compound & space group & case & functional & remark & result \\
\hline
RhSi on diamond(001) & - & - & r2SCAN meta-GGA & - & interface energy 4.13 J/m² \\
BaBeNpS4 & P21/m & - & r2SCAN meta-GGA & - & sizes of spin moments (with spin-orbit coupling, Np) 2.76 μB; net spin moment (with spin-orbit coupling) 2.86 μB per formula unit \\
FeP2Sc6 & Pmc2_1, no. 26 & - & r2SCAN meta-GGA & - & states at the Fermi level per eV per atom of its element (Sc 3d) 0.66; states at the Fermi level per eV per atom of its element (Fe 3d) 0.62; states at the Fermi level per eV per atom of its element (P 3p) 0.072 \\
antifluorite sodium selenide & - & - & r2SCAN+rVV10 & - & mean phonon frequency (Na) 163 cm-1; mean phonon frequency (Se) 112 cm-1 \\
LiGeBO4 & I-4 & Mg on Li's site, in the growth that favours it most & r2SCAN with HSE06 band edges & - & formation energy with Fermi level at valence band top (charge +1) -3.18 eV; formation energy with Fermi level at valence band top (charge 0) 2.79 eV; formation energy with Fermi level at valence band top (charge -1) 7.39 eV \\
In2K2O6Pb & C2/m, no. 12 & - & HSE06 hybrid DFT & - & theoretical least direct gap 3.19 eV; theoretical band gap with spin-orbit coupling 3.13 eV; theoretical least direct gap with spin-orbit coupling 3.18 eV \\
trigonal lanthanum oxysulfide (01-11)/PbFCl-type NdSF(001) junction & - & - & r2SCAN+rVV10 & - & work of separation 1.03 J/m²; shortest distance across 2.38 Å; interface dipole -1.53 eV \\
AgGaMgTe3 & Cm, no. 8 & - & r2SCAN+rVV10 & - & energy above hull 31 meV/atom; cohesive energy 3.10 eV/atom; density 5.17 g/cm³; formation energy with spin-orbit coupling -0.505 eV/atom \\
fluorite-type nickel disilicide (111) contact to α-Mg3Sb2(0001) & - & - & r2SCAN+rVV10 with HSE06 band edges & this method failed a lab check: a barrier's change between two metals on one substrate & electron barrier 0.05 eV; hole barrier 0.47 eV \\
Bi2CeCu2LaSb2 & P4mm, no. 99 & - & r2SCAN+rVV10 & - & sizes of spin moments (with spin-orbit coupling, Ce) 0.97 μB \\
Cu2Pd3Y & P6/mmm, no. 191 & - & r2SCAN meta-GGA & - & states at the Fermi level per eV per atom of its element (Y 4d) 0.55; states at the Fermi level per eV per atom of its element (Pd 4d) 0.33; states at the Fermi level per eV per atom of its element (Cu 3d) 0.10 \\
AuRhVW & Pmmm, no. 47 & - & HSE12 & - & theoretical band gap 0.0 eV \\